With r2SCAN, we obtain for BaAg9Zn3 intermetallic (No. 12) a principal EFG component Vzz at the Ba site of 2.62 ×10²¹ V/m², a barium electric field gradient (EFG) asymmetry parameter of 0.74, a magnitude of the Ba quadrupole coupling constant of 15.0 MHz and a highest zero-field quadrupole resonance frequency of the Ba nuclei of 8.13 MHz.
Calculations on calcium cobalt nickel germanide (Ca2CoNi3Ge4) (No. 115) with r2SCAN yield a principal EFG component Vzz at the Ca site of 0.64 ×10²¹ V/m², a calcium electric field gradient (EFG) asymmetry parameter of 0.31, a magnitude of the Ca quadrupole coupling constant of 0.631 MHz, a highest zero-field quadrupole resonance frequency of the Ca nuclei of 0.134 MHz, a principal EFG component Vzz at the Co site of -1.39 ×10²¹ V/m² and a cobalt electric field gradient (EFG) asymmetry parameter of 0.00.
With r2SCAN+rVV10, we obtain for C32H28MnO10 (P-1) a principal EFG component Vzz at the Mn site of 2.83 ×10²¹ V/m², a manganese electric field gradient (EFG) asymmetry parameter of 0.97, a magnitude of the Mn quadrupole coupling constant of 22.6 MHz and a highest zero-field quadrupole resonance frequency of the Mn nuclei of 6.01 MHz.
Calculations on YSc2Pt9 intermetallic (No. 123) with r2SCAN yield a principal EFG component Vzz at the Y site of 0.51 ×10²¹ V/m², an yttrium electric field gradient (EFG) asymmetry parameter of 0.00, a principal EFG component Vzz at the Sc site of -0.20 ×10²¹ V/m², a scandium electric field gradient (EFG) asymmetry parameter of 0.00, a magnitude of the Sc quadrupole coupling constant of 1.06 MHz and a highest zero-field quadrupole resonance frequency of the Sc nuclei of 0.228 MHz.
With r2SCAN, we obtain for YThPt6 intermetallic (No. 123) a principal EFG component Vzz at the Y site of -0.22 ×10²¹ V/m², an yttrium electric field gradient (EFG) asymmetry parameter of 0.00 and a thorium electric field gradient (EFG) asymmetry parameter of 0.00.
With r2SCAN+rVV10, we obtain for Y3SbSe2 (No. 71) a principal EFG component Vzz at the Sb site of 1.43 ×10²¹ V/m², an antimony electric field gradient (EFG) asymmetry parameter of 0.02, a magnitude of the Sb quadrupole coupling constant of 18.8 MHz, a highest zero-field quadrupole resonance frequency of the Sb nuclei of 5.63 MHz, a principal EFG component Vzz at the Se site of -1.27 ×10²¹ V/m² and a selenium electric field gradient (EFG) asymmetry parameter of 0.46.
With r2SCAN+rVV10, we obtain for TlHBr (No. 71) a principal EFG component Vzz at the Br site of 1.08 ×10²¹ V/m², a bromine electric field gradient (EFG) asymmetry parameter of 0.65, a magnitude of the Br quadrupole coupling constant of 8.06 MHz and a highest zero-field quadrupole resonance frequency of the Br nuclei of 4.30 MHz.
Calculations on Pb(OH)At (Pnma) with r2SCAN yield a principal EFG component Vzz at the Pb site of -12.6 ×10²¹ V/m², a lead electric field gradient (EFG) asymmetry parameter of 0.43, a principal EFG component Vzz at the O site of 10.5 ×10²¹ V/m², an oxygen electric field gradient (EFG) asymmetry parameter of 0.08, a magnitude of the O quadrupole coupling constant of 6.48 MHz and a highest zero-field quadrupole resonance frequency of the O nuclei of 1.94 MHz.
With r2SCAN, we obtain for scandium zirconium germanide (ScZrGe4) (No. 38) a principal EFG component Vzz at the Sc site of -0.72 ×10²¹ V/m², a scandium electric field gradient (EFG) asymmetry parameter of 0.55, a magnitude of the Sc quadrupole coupling constant of 3.82 MHz, a highest zero-field quadrupole resonance frequency of the Sc nuclei of 0.792 MHz, a principal EFG component Vzz at the Zr site of -1.82 ×10²¹ V/m² and a zirconium electric field gradient (EFG) asymmetry parameter of 0.08.
With r2SCAN, we obtain for Ti4WAu3 (P4/mmm) a principal EFG component Vzz at the W site of 32.1 ×10²¹ V/m² and a tungsten electric field gradient (EFG) asymmetry parameter of 0.00.
With r2SCAN+U, we obtain for Cr2ZrSbO8 (No. 65) a principal EFG component Vzz at the Cr site of -2.54 ×10²¹ V/m², a chromium electric field gradient (EFG) asymmetry parameter of 0.12, a magnitude of the Cr quadrupole coupling constant of 9.23 MHz, a highest zero-field quadrupole resonance frequency of the Cr nuclei of 4.62 MHz, a principal EFG component Vzz at the Zr site of 10.3 ×10²¹ V/m² and a zirconium electric field gradient (EFG) asymmetry parameter of 0.21.
With r2SCAN+rVV10, we obtain for C16H16N2O2S (P-1) a principal EFG component Vzz at the S site of 20.3 ×10²¹ V/m², a sulfur electric field gradient (EFG) asymmetry parameter of 0.92, a magnitude of the S quadrupole coupling constant of 34.0 MHz and a highest zero-field quadrupole resonance frequency of the S nuclei of 19.2 MHz.
With r2SCAN+rVV10, we obtain for sodium thallium iodide (NaTl5I6) (No. 12) a principal EFG component Vzz at the Na site of 0.181 ×10²¹ V/m², a sodium electric field gradient (EFG) asymmetry parameter of 0.07, a magnitude of the Na quadrupole coupling constant of 0.456 MHz and a highest zero-field quadrupole resonance frequency of the Na nuclei of 0.228 MHz.
Calculations on niobium nickel telluride (NbNiTe5) (No. 63) with r2SCAN+rVV10 yield a principal EFG component Vzz at the Ni site of 0.89 ×10²¹ V/m², a nickel electric field gradient (EFG) asymmetry parameter of 0.66, a magnitude of the Ni quadrupole coupling constant of 3.49 MHz, a highest zero-field quadrupole resonance frequency of the Ni nuclei of 1.87 MHz, a principal EFG component Vzz at the Nb site of -2.93 ×10²¹ V/m² and a niobium electric field gradient (EFG) asymmetry parameter of 0.70.
With r2SCAN, we obtain for Ti3Fe2Ni (P4/mmm) a principal EFG component Vzz at the Fe site of 0.36 ×10²¹ V/m², an iron electric field gradient (EFG) asymmetry parameter of 0.00, a principal EFG component Vzz at the Ni site of -0.28 ×10²¹ V/m², a nickel electric field gradient (EFG) asymmetry parameter of 0.00, a magnitude of the Ni quadrupole coupling constant of 1.08 MHz and a highest zero-field quadrupole resonance frequency of the Ni nuclei of 0.541 MHz.
Calculations on cesium lithium plutonium sulfide (Cs2Li2PuS4) (No. 12) with r2SCAN+rVV10 yield a principal EFG component Vzz at the Cs site of -7.99 ×10²¹ V/m², a cesium electric field gradient (EFG) asymmetry parameter of 0.02, a magnitude of the Cs quadrupole coupling constant of 0.662 MHz, a highest zero-field quadrupole resonance frequency of the Cs nuclei of 0.142 MHz, a principal EFG component Vzz at the Li site of 0.057 ×10²¹ V/m² and a lithium electric field gradient (EFG) asymmetry parameter of 0.84.
With r2SCAN, we obtain for Ca2ZnSn intermetallic (No. 11) a principal EFG component Vzz at the Zn site of 9.67 ×10²¹ V/m², a zinc electric field gradient (EFG) asymmetry parameter of 0.27, a magnitude of the Zn quadrupole coupling constant of 28.5 MHz, a highest zero-field quadrupole resonance frequency of the Zn nuclei of 8.44 MHz, a principal EFG component Vzz at the Sn site of -2.06 ×10²¹ V/m² and a tin electric field gradient (EFG) asymmetry parameter of 0.75.
With r2SCAN, we obtain for ScMg3Ag (C2/m) a principal EFG component Vzz at the Sc site of -1.31 ×10²¹ V/m², a scandium electric field gradient (EFG) asymmetry parameter of 0.92, a magnitude of the Sc quadrupole coupling constant of 6.97 MHz, a highest zero-field quadrupole resonance frequency of the Sc nuclei of 1.36 MHz, a principal EFG component Vzz at the Ag site of 2.28 ×10²¹ V/m² and a silver electric field gradient (EFG) asymmetry parameter of 0.93.
Calculations on RaLa2ZnS5 (I4/mcm) with r2SCAN+rVV10 yield a principal EFG component Vzz at the Ra site of -9.92 ×10²¹ V/m², a radium electric field gradient (EFG) asymmetry parameter of 0.00, a principal EFG component Vzz at the La site of -4.38 ×10²¹ V/m², a lanthanum electric field gradient (EFG) asymmetry parameter of 0.37, a magnitude of the La quadrupole coupling constant of 21.8 MHz and a highest zero-field quadrupole resonance frequency of the La nuclei of 4.61 MHz.
With r2SCAN+rVV10, we obtain for Pa2O2SeS2 (No. 166) a principal EFG component Vzz at the Se site of 7.91 ×10²¹ V/m², a selenium electric field gradient (EFG) asymmetry parameter of 0.00, a principal EFG component Vzz at the S site of 3.75 ×10²¹ V/m², a sulfur electric field gradient (EFG) asymmetry parameter of 0.00, a magnitude of the S quadrupole coupling constant of 6.29 MHz and a highest zero-field quadrupole resonance frequency of the S nuclei of 3.15 MHz.
With r2SCAN, we obtain for radium rhenium nitride (RaReN3) (No. 15) a principal EFG component Vzz at the Re site of 9.28 ×10²¹ V/m², a rhenium electric field gradient (EFG) asymmetry parameter of 0.46, a magnitude of the Re quadrupole coupling constant of 435 MHz and a highest zero-field quadrupole resonance frequency of the Re nuclei of 126 MHz.
With r2SCAN+rVV10, we obtain for C12H9CdN3O4 (P-1) a principal EFG component Vzz at the Cd site of 12.0 ×10²¹ V/m² and a cadmium electric field gradient (EFG) asymmetry parameter of 0.51.
Calculations on Ba2Cu3F12 (P-1) with r2SCAN yield a principal EFG component Vzz at the Ba site of 2.89 ×10²¹ V/m², a barium electric field gradient (EFG) asymmetry parameter of 0.67, a magnitude of the Ba quadrupole coupling constant of 16.5 MHz and a highest zero-field quadrupole resonance frequency of the Ba nuclei of 8.85 MHz.
With r2SCAN+rVV10, we obtain for Na(H3PO4)(HSO4) (No. 4) a principal EFG component Vzz at the Na site of 0.81 ×10²¹ V/m², a sodium electric field gradient (EFG) asymmetry parameter of 0.35, a magnitude of the Na quadrupole coupling constant of 2.02 MHz, a highest zero-field quadrupole resonance frequency of the Na nuclei of 1.03 MHz, a principal EFG component Vzz at the P site of -3.23 ×10²¹ V/m² and a phosphorus electric field gradient (EFG) asymmetry parameter of 0.67.